Calculated properties

HSE06 gives Mg on Y's site in Sr2YAlTe5 [Cmc21] (remark: further charges may be stable) an E(+/−) - E$_{VBM}$ of 0.17 eV and an E$_{CBM}$ - E(+/−) of 1.59 eV. HSE06 predicts that a N$_{C}$ center in carborundum [P3m1] (site 1a at 0 0 0.55) has an E(+/0) - E$_{VBM}$ of 2.58 eV and an E$_{CBM}$ - E(+/0) of 0.05 eV. In the lab, SiC (4H, P63mc) shows a defect level below the conduction band of 50 meV (for N, donor, hexagonal site h). In the lab, SiC (6H, P63mc) shows a defect level below the conduction band of 85 meV (for N, donor, approximate). HSE06 gives a H$_{i}$ center in AgCu$_{2}$PS$_{4}$ [Pmn2$_{1}$] an E(+/−) - E$_{VBM}$ of 1.06 eV and an E$_{CBM}$ - E(+/−) of 1.36 eV. r2SCAN with HSE06 band edges gives interstitial H in In3GaO6 [Ia-3] an E(+/0) - E$_{VBM}$ of 2.72 eV and an E$_{CBM}$ - E(+/0) of 0.02 eV. r2SCAN with HSE06 band edges predicts that a N$_{O}$ center in La$_{4}$Al$_{2}$O$_{9}$ [P2$_{1}$/c] (site 4e at 0.06 0.74 0.88) has an E(3+/2+) - E$_{VBM}$ of 1.16 eV, an E$_{CBM}$ - E(3+/2+) of 4.55 eV, an E(0/−) - E$_{VBM}$ of 2.24 eV and an E$_{CBM}$ - E(0/−) of 3.47 eV. DD-RSH-CAM predicts that a N$_{Al}$ center in Al$_{5}$C$_{3}$N [P6$_{3}$mc] (site 2b at 1/3 2/3 0.89) (remark: further charges may be stable) has an E(0/−) - E$_{VBM}$ of 1.72 eV, an E$_{CBM}$ - E(0/−) of 0.17 eV, an E(−/2−) - E$_{VBM}$ of 1.79 eV and an E$_{CBM}$ - E(−/2−) of 0.10 eV. r2SCAN with HSE06 band edges predicts that a N$_{O}$ center in clinoenstatite (magnesium metasilicate) (site 4e at 0.39 0.22 0.51) has an E(+/0) - E$_{VBM}$ of 0.85 eV, an E$_{CBM}$ - E(+/0) of 5.88 eV, an E(0/−) - E$_{VBM}$ of 2.86 eV and an E$_{CBM}$ - E(0/−) of 3.87 eV. r2SCAN with HSE06 band edges predicts that an Al$_{Zr}$ center in MgZrN$_{2}$ [R-3m] has an E(0/−) - E$_{VBM}$ of 0.01 eV and an E$_{CBM}$ - E(0/−) of 2.04 eV. DD-RSH-CAM predicts that a Cu$_{i}$ center in type-II clathrate germanium [Fd-3m] has an E(+/0) - E$_{VBM}$ of 1.47 eV and an E$_{CBM}$ - E(+/0) of 0.02 eV. DD-RSH-CAM gives Ba vacancy in BaSnSi3O9 [P-6c2] (remark: further charges may be stable) an E(−/2−) - E$_{VBM}$ of 3.01 eV and an E$_{CBM}$ - E(−/2−) of 5.31 eV. r2SCAN with HSE06 band edges predicts that a Eu$_{Sr}$ center in BaSr$_{2}$MgSi$_{2}$O$_{8}$ [P-3m1] (remark: Its formation energy is below zero at every Fermi level, so either the crystal takes up this defect in bulk, or a competing phase that would limit it isn't listed) has an E(+/0) - E$_{VBM}$ of 2.67 eV and an E$_{CBM}$ - E(+/0) of 3.99 eV. HSE06 predicts that a V$_{Au}$ center in AgAuO$_{2}$ [P2$_{1}$/c] (remark: further charges may be stable) has an E(+/−) - E$_{VBM}$ of 0.80 eV and an E$_{CBM}$ - E(+/−) of 1.02 eV. r2SCAN with HSE06 band edges predicts that a V$_{Se}$ center in CuAl$_{3}$As$_{2}$Se$_{2}$ [P-4m2] has an E(2+/0) - E$_{VBM}$ of 0.49 eV and an E$_{CBM}$ - E(2+/0) of 1.54 eV. r²SCAN predicts that a nearest-neighbor Si$_{Hf}$–V$_{Hf}$ pair in ordered Hf$_{0.5}$Zr$_{0.5}$O$_{2}$ [Pc] (an ordered alloy) (remark: the host may rearrange around Si_Hf–v_Hf(0); the host may rearrange around Si_Hf–v_Hf(-1)) has an E(0/−) - E$_{VBM}$ of 0.89 eV. HSE06 gives C on P's site in chalcopyrite ZnSiP2 [I-42d] an E(0/−) - E$_{VBM}$ of 0.04 eV and an E$_{CBM}$ - E(0/−) of 1.94 eV. HSE06 predicts that a nearest-neighbor C$_{Si}$–H$_{i}$ pair in low quartz (silicon(IV) oxide) has an E(+/−) - E$_{VBM}$ of 4.95 eV and an E$_{CBM}$ - E(+/−) of 2.83 eV.